r2SCAN+rVV10 gives Ba5Al2Se8 (Cmce) an E(VB) − E(VB−1) of 0.00 eV.